We ran r²SCAN on Ca4Ag3In [Pmm2] and found that its resistivity times mean free path along worst axis is 28.5 ×10⁻¹⁶ Ω m².